DFT results

DFT (r2SCAN) predicts that Ga2 S1 Si1 (I4̄2d) has a volume of the conventional unit cell (Z = 4) of 344.3 Å³.
r2SCAN+D3 predicts that rutile-type CoF₂ (remark: D3 may have made this false) has a volume of the conventional unit cell of 68.76 Å³ and a number of atoms in the cell of 6.
DFT-PBEsol gives BaSr3Au4Sn2 (C2) a volume of the conventional unit cell of 544.1 Å³, a number of formula units Z of 2 and a volume per atom of 27.21 Å³.
DFT-PBEsol predicts that Cu2 Hg1 S4 Ti1 (I4̄2m) has a volume of the conventional unit cell (16 atoms) of 316.2 Å³.
r2SCAN+U gives Ac2 O7 W2 (I4₁/a) a volume of the conventional unit cell (Z = 4) of 637.6 Å³.
DFT (r2SCAN) gives K1 Sc1 Se1 Te1 (R3m) a volume of the conventional unit cell (hexagonal axes, Z = 3) of 351.4 Å³.
MACE-MPA-0 (machine-learned potential) predicts that Hf1 O6 Sr2 Ti1 (Pmm2) has a volume of the conventional unit cell of 134.0 Å³ and a number of formula units Z of 1.
DFT-PBEsol predicts that Al2 La2 Ni1 Pd3 (P3m1) has a volume of the conventional unit cell of 156.7 Å³ and a number of formula units Z of 1.
DFT (r2SCAN) gives Ca1 N1 O1 Y1 (P4/mmm) a volume of the conventional unit cell (4 atoms) of 57.08 Å³.
DFT (r2SCAN) predicts that Al1 Ga2 N2 P1 (P3m1) has a volume of the conventional unit cell of 164.4 Å³, a number of formula units Z of 2 and a volume per atom of 13.70 Å³.
DFT (r2SCAN) predicts that Ba3 C1 Cl4 O3 (Pnma) has a volume of the conventional unit cell of 1003 Å³ and a number of atoms in the cell of 44.
DFT (r2SCAN) gives Mg1 N1 Na1 (Pnma) a volume of the conventional unit cell (12 atoms) of 153.7 Å³ and a volume per atom of 12.81 Å³.